DFT results

According to r2SCAN meta-GGA, Ag2BaP2 in I4/mmm, no. 139 has an imaginary part of the dielectric constant due to interband transitions at 3 eV of 9.6 and an imaginary part of the dielectric constant due to interband transitions at 5 eV of 7.9.

According to r2SCAN+rVV10, GaCuTe2 in R3m, no. 160 has an imaginary part of the dielectric constant due to interband transitions at 0.5 eV of 6.5, an imaginary part of the dielectric constant due to interband transitions at 0.75 eV of 4.0, an imaginary part of the dielectric constant due to interband transitions at 1 eV of 5.0, an imaginary part of the dielectric constant due to interband transitions at 1.25 eV of 6.9, an imaginary part of the dielectric constant due to interband transitions at 1.5 eV of 7.4 and an imaginary part of the dielectric constant due to interband transitions at 2 eV of 4.4.

According to r2SCAN meta-GGA, Bi2Pt3S2 in I213, no. 199 has an imaginary part of the dielectric constant due to interband transitions at 0.5 eV of 64, an imaginary part of the dielectric constant due to interband transitions at 0.75 eV of 40, an imaginary part of the dielectric constant due to interband transitions at 1 eV of 31, an imaginary part of the dielectric constant due to interband transitions at 1.25 eV of 23, an imaginary part of the dielectric constant due to interband transitions at 1.5 eV of 21 and an imaginary part of the dielectric constant due to interband transitions at 2 eV of 18.

According to r2SCAN meta-GGA, ReTbB4 in Pbam, no. 55 has an imaginary part of the dielectric constant due to interband transitions at 0.5 eV of 57, an imaginary part of the dielectric constant due to interband transitions at 0.75 eV of 21, an imaginary part of the dielectric constant due to interband transitions at 1 eV of 11, an imaginary part of the dielectric constant due to interband transitions at 1.25 eV of 16, an imaginary part of the dielectric constant due to interband transitions at 1.5 eV of 17 and an imaginary part of the dielectric constant due to interband transitions at 2 eV of 15.

At the r2SCAN meta-GGA level, PdSi2 in Cmce, no. 64 shows an imaginary part of the dielectric constant due to interband transitions at 0.5 eV of 51, an imaginary part of the dielectric constant due to interband transitions at 0.75 eV of 35, an imaginary part of the dielectric constant due to interband transitions at 1 eV of 24, an imaginary part of the dielectric constant due to interband transitions at 1.25 eV of 20, an imaginary part of the dielectric constant due to interband transitions at 1.5 eV of 18 and an imaginary part of the dielectric constant due to interband transitions at 2 eV of 19.

At the r2SCAN meta-GGA level, BaMg4Ge2 in P42/mnm shows an imaginary part of the dielectric constant due to interband transitions at 0.5 eV of 38, an imaginary part of the dielectric constant due to interband transitions at 0.75 eV of 26, an imaginary part of the dielectric constant due to interband transitions at 1 eV of 19, an imaginary part of the dielectric constant due to interband transitions at 1.25 eV of 24, an imaginary part of the dielectric constant due to interband transitions at 1.5 eV of 24 and an imaginary part of the dielectric constant due to interband transitions at 2 eV of 23.

According to r2SCAN meta-GGA, Pb3Gd in Pm-3m, no. 221 has an imaginary part of the dielectric constant due to interband transitions at 3 eV of 12 and an imaginary part of the dielectric constant due to interband transitions at 5 eV of 7.3.

At the r2SCAN meta-GGA level, IrCoCr2 in P4/mmm, no. 123 shows an imaginary part of the dielectric constant due to interband transitions at 3 eV of 29 and an imaginary part of the dielectric constant due to interband transitions at 5 eV of 7.9.

According to r2SCAN meta-GGA, Sn4Ag3MgCa2 in P-4m2, no. 115 has an imaginary part of the dielectric constant due to interband transitions at 3 eV of 14 and an imaginary part of the dielectric constant due to interband transitions at 5 eV of 4.9.

According to r2SCAN meta-GGA, Pd2NdAs2 in I4/mmm, no. 139 has an imaginary part of the dielectric constant due to interband transitions at 3 eV of 11 and an imaginary part of the dielectric constant due to interband transitions at 5 eV of 7.1.

At the r2SCAN meta-GGA level, InNi5V in P4/mmm, no. 123 shows an imaginary part of the dielectric constant due to interband transitions at 3 eV of 14 and an imaginary part of the dielectric constant due to interband transitions at 5 eV of 6.4.

At the r2SCAN meta-GGA level, NiCo3Si8 in Pm-3m, no. 221 shows an imaginary part of the dielectric constant due to interband transitions at 0.5 eV of 36, an imaginary part of the dielectric constant due to interband transitions at 0.75 eV of 19, an imaginary part of the dielectric constant due to interband transitions at 1 eV of 6.7, an imaginary part of the dielectric constant due to interband transitions at 1.25 eV of 3.6, an imaginary part of the dielectric constant due to interband transitions at 1.5 eV of 3.2 and an imaginary part of the dielectric constant due to interband transitions at 2 eV of 4.6.